{"formula": "MoSi₈Ti₃", "sg": "C222", "xc": "DFT-PBEsol", "cell volume (24 atoms) [Å³]": 326.9}
{"formula": "AsBr₄Rb", "sg": "C2", "xc": "DFT-r2SCAN", "cell volume (Z = 2) [Å³]": 460.9, "volume per atom [Å³]": 38.41}
{"formula": "hexagonal lanthanum oxysulphide", "xc": "optB88-vdW", "cell volume [Å³]": 99.05, "number of formula units Z": 1}
{"formula": "BaCaCu", "sg": "P4/nmm", "xc": "HSEsol+SOC", "cell volume (Z = 2) [Å³]": 199.7}